{"compound": "rock-salt silver monobromide", "space_group": "No. 225", "method": "AM05", "lattice parameter a [Å]": 5.706, "observed": "a = 5.77 Å (sodium chloride structure, 298 K)"}
{"compound": "Ge4RuP4", "space_group": "No. 1", "system": "-2.25% [100] uniaxial strain", "method": "HSE", "lattice parameter a [Å]": 4.950, "lattice constant b [Å]": 5.774, "lattice parameter c [Å]": 6.345, "volumetric mass density [g/cc]": 5.350, "average nearest-neighbor distance [Å]": 2.328, "distance from phosphorus to the closest atom in its first coordination shell [Å]": 2.288}
{"compound": "MnCr2GeTe6", "space_group": "No. 146", "system": "substitutional Sn impurity at the Cr site (site 1 of 2), 1 in every 6 substituted", "method": "GGA-PBEsol", "lattice parameter a [Å]": 6.916, "lattice parameter c [Å]": 18.64, "average bond length at the dopant site (6 nearest neighbors) [Å]": 3.058, "change in average atomic volume [%]": 3.139}
{"compound": "Cd9Al2Zn13O24", "space_group": "P31m", "system": "middle pair", "method": "r²SCAN", "lattice parameter a [Å]": 5.750, "lattice parameter c [Å]": 22.26, "minimum distance between the two aluminum atoms [Å]": 5.056}
{"compound": "LaNi4B (lanthanum nickel boride)", "space_group": "No. 191", "method": "r²SCAN", "lattice parameter a [Å]": 5.074, "lattice parameter c [Å]": 6.932, "observed": "a = 5.122, c = 6.99 Å (298 K)"}
{"compound": "In4SnO8 (indium tin oxide)", "space_group": "No. 12", "system": "-1.6% [001] uniaxial strain", "method": "r²SCAN", "lattice parameter a [Å]": 13.31, "lattice constant b [Å]": 3.347, "lattice parameter c [Å]": 10.18, "volumetric mass density [g/cc]": 6.261, "average nearest-neighbor distance [Å]": 2.049, "distance from tin to the closest atom in its first coordination shell [Å]": 2.007}
{"compound": "TaCr2C2N", "space_group": "No. 38", "method": "r²SCAN", "lattice parameter a [Å]": 2.702, "lattice constant b [Å]": 8.395, "lattice parameter c [Å]": 4.852, "volumetric mass density [g/cc]": 9.745, "average nearest-neighbor distance [Å]": 2.084, "mean separation ⟨d⟩ between tantalum and its 6 closest neighbors [Å]": 2.175}
{"compound": "Sc-Fe-Ir compound Sc2Fe3Ir", "space_group": "No. 166", "system": "ferromagnetic alignment", "method": "GGA-PBEsol", "lattice parameter a [Å]": 4.841, "lattice parameter c [Å]": 12.58, "volumetric mass density [g/cc]": 8.772, "average nearest-neighbor distance [Å]": 2.580}